DFT results

crystal & symmetry & functional & result \\
\hline
stannite Cu$_{2}$MnGeTe$_{4}$ & - & r2SCAN+rVV10 & band gap pressure coefficient 28.6 meV/GPa; calculated band gap volume deformation potential -1.55 eV; calculated derivative of the smallest direct gap with respect to ln V -1.55 eV; d ln μ/d ln V of the magnetic moment μ 0.14; B 54.0 GPa \\
CsIn$_{3}$F$_{10}$ & Pmma & r²SCAN & band gap pressure coefficient 95.0 meV/GPa; calculated band gap volume deformation potential -4.18 eV; calculated derivative of the smallest direct gap with respect to ln V -4.18 eV; B 44.1 GPa \\
Al$_{2}$GeSe & I$\bar{4}$2d & r²SCAN & band gap pressure coefficient -25.8 meV/GPa; calculated band gap volume deformation potential 1.63 eV; calculated derivative of the smallest direct gap with respect to ln V 1.27 eV; B 63.0 GPa \\
C18H14CuN8 & P-1 & r2SCAN+rVV10 & band gap pressure coefficient -96.3 meV/GPa; calculated band gap volume deformation potential 0.80 eV; calculated derivative of the smallest direct gap with respect to ln V 0.67 eV; B 8.3 GPa \\
RbSnPS4 & P21/m & r2SCAN+rVV10 & band gap pressure coefficient -152 meV/GPa; calculated band gap volume deformation potential 2.89 eV; calculated derivative of the smallest direct gap with respect to ln V 2.98 eV; B 19.0 GPa \\
Ta$_{2}$Pt$_{3}$S$_{8}$ & Pbam & r²SCAN & band gap pressure coefficient -86.2 meV/GPa; calculated band gap volume deformation potential 2.52 eV; calculated derivative of the smallest direct gap with respect to ln V 1.91 eV; B 29.2 GPa \\
Na2PtBr6 & R-3 & r2SCAN+rVV10 & band gap pressure coefficient -71.0 meV/GPa; calculated band gap volume deformation potential 1.19 eV; calculated derivative of the smallest direct gap with respect to ln V 1.19 eV; B 16.8 GPa \\
C14H14Cl2N4Pb & P2/c & r2SCAN+rVV10 & band gap pressure coefficient -223 meV/GPa; calculated band gap volume deformation potential 2.24 eV; calculated derivative of the smallest direct gap with respect to ln V 2.23 eV; B 10.0 GPa \\
CaSn$_{2}$O$_{4}$ & Imma & r²SCAN & band gap pressure coefficient -108 meV/GPa; calculated band gap volume deformation potential 8.10 eV; B 74.8 GPa \\
CsCl-type CsAu & Pm$\bar{3}$m & r²SCAN & band gap pressure coefficient -92.0 meV/GPa; calculated band gap volume deformation potential 1.29 eV; calculated derivative of the smallest direct gap with respect to ln V 2.71 eV; B 14.0 GPa \\
V3Ga & Fm-3m & r²SCAN & band gap pressure coefficient -9.5 meV/GPa; calculated band gap volume deformation potential 1.45 eV; calculated derivative of the smallest direct gap with respect to ln V 1.47 eV; d ln μ/d ln V of the magnetic moment μ 1.37; B 152 GPa \\
Ca2TaVO6 & P-1 & r2SCAN+U & band gap pressure coefficient -5.5 meV/GPa; calculated band gap volume deformation potential 0.96 eV; calculated derivative of the smallest direct gap with respect to ln V 0.92 eV; d ln μ/d ln V of the magnetic moment μ 0.24; B 176 GPa \\
CaLa4Si3O13 & P63 & r²SCAN & band gap pressure coefficient 45.7 meV/GPa; calculated band gap volume deformation potential -5.55 eV; calculated derivative of the smallest direct gap with respect to ln V -5.55 eV; B 121 GPa \\
La$_{2}$Ag$_{2}$O$_{2}$TeSe & P4mm & r²SCAN & band gap pressure coefficient 41.6 meV/GPa; calculated band gap volume deformation potential -2.85 eV; calculated derivative of the smallest direct gap with respect to ln V -2.85 eV; B 68.6 GPa \\
orthorhombic GdCrO$_{3}$ & - & r2SCAN+U & band gap pressure coefficient 4.7 meV/GPa; calculated band gap volume deformation potential -0.95 eV; calculated derivative of the smallest direct gap with respect to ln V -1.18 eV; d ln μ/d ln V of the magnetic moment μ 0.09; B 203 GPa \\
ScAlSe3 & Pnma, No. 62 & r2SCAN+rVV10 & band gap pressure coefficient 5.0 meV/GPa; calculated band gap volume deformation potential -0.17 eV; calculated derivative of the smallest direct gap with respect to ln V 1.07 eV; B 34.4 GPa \\